r²SCAN predicts that VFe2Te4 (C2/m) has an atomic volume of 26.0 Å3/atom.
r²SCAN predicts that Sc3PdSi2 (Pnma) has an atomic volume of 19.0 Å3/atom.
GGA-PBEsol gives WTi2HfN4 (Pmm2) an atomic volume of 9.9 Å3/atom.
r²SCAN predicts that MoMgCa2O6 (P-1) has an atomic volume of 12.7 Å3/atom.
optB88-vdW predicts that Ni3Hf (Pm-3m) has an atomic volume of 12.9 Å3/atom.
GGA-PBEsol predicts that AlBAs2 (R3m) (+2% biaxial strain in the (0001) plane) has an atomic volume of 18.8 Å3/atom.
r2SCAN+SOC predicts that Mo2RuNb (Imm2) has an atomic volume of 15.7 Å3/atom.
r2SCAN+rVV10 gives HgCu2GeSe3S (Cm) an atomic volume of 22.0 Å3/atom.